Computed values

Compound; Symmetry; System; Theory; Result
Al4Ni2CuPt; Amm2; -; PBEsol; cell volume per atom 12.7 Å3/atom
ZrNiPt2; P4/mmm; -; r²SCAN; "ε_2 at 0.5 eV excluding the intraband (Drude) term 4.2; ε_2 at 0.75 eV excluding the intraband (Drude) term 5.9; ε_2 at 1 eV excluding the intraband (Drude) term 12; ε_2 at 1.25 eV excluding the intraband (Drude) term 25; ε_2 at 1.5 eV excluding the intraband (Drude) term 41; ε_2 at 2 eV excluding the intraband (Drude) term 37"
Ir7Y4Si6; Im-3m; -; r²SCAN; "D(E_F) with spin-orbit interaction 0.38 per eV per atom; binding energy per atom relative to free atoms (SOC included) 6.31 eV/atom"
Sn5TiO12; Pc; -; HSE06; cell volume per atom 11.8 Å3/atom
AuSr2Sb; P4/mmm; -; PET-OMat-S (machine-learned potential); minimum optical phonon frequency ω_min at the Γ point (imaginary modes negative) 12.58 cm-1
AlFe5Mn2; I4/mmm; -; r²SCAN; "mass density 6.94 g/cm3; energy relative to the most stable decomposition products 59 meV/atom; E_coh 4.22 eV/atom; N(E_F) 0.40 per eV per atom"
Hf3Te; I-4; -; r²SCAN; density of states at the Fermi level 0.58 per eV per atom
Hf3GeSn2; P3m1; -; optB88-vdW; cell volume per atom 25.6 Å3/atom
C22H34CoN2O20Zn; P-1; -; r2SCAN+U+rVV10; "E_hull 106 meV/atom; mass density 1.84 g/cm3"
Cu2SrF8; C2/m; -; r2SCAN+rVV10; B_0 26 GPa
BiSn4In4; I4/mmm; -; r²SCAN; "intraband plasma frequency 7.60 eV; root-mean-square Fermi velocity 11.6 ×10⁵ m/s; bulk resistivity × electron mean free path 10.5 ×10⁻¹⁶ Ω m²; minimum plasma frequency 7.53 eV; maximum plasma energy ħω_p 7.63 eV; ρλ product along the best axis 10.2 ×10⁻¹⁶ Ω m²"
PtNiGe2; P21/m; (010) surface, 9.0 Å film; r²SCAN; "average nearest-neighbor distance 2.364 Å; distance between the top and bottom atomic planes of the slab 7.271 Å; minimum interatomic distance 2.286 Å"